First-principles data

Q: What does r2SCAN give for GdIO4W (C2/m, No. 12)?
A: The Gd spin moment magnitude (with SOC) is 6.85 Bohr magnetons and the total spin mag. moment incl. SO coupling is 6.97 μB per formula unit.

Q: What does r2SCAN+U+rVV10 give for the cesium tin vanadium bromide CsSn2VBr8 (P-1, No. 2)?
A: The V spin moment magnitude (with SOC) is 1.87 Bohr magnetons and the total spin mag. moment incl. SO coupling is 2.00 μB per formula unit.

Q: What does r2SCAN+U give for Cr3Mn3O16Te2 (P1, No. 1)?
A: The Cr spin moment magnitude (with SOC) is 2.38 Bohr magnetons and the total spin mag. moment incl. SO coupling is 19.00 μB per formula unit.

Task: estimate the r2SCAN+rVV10 result for the cesium plutonium hafnium selenide Cs2Pu2HfSe6 (C2/m, No. 12).
Answer: Pu spin moment magnitude (with SOC) 4.64 Bohr magnetons and total spin mag. moment incl. SO coupling 9.72 μB per formula unit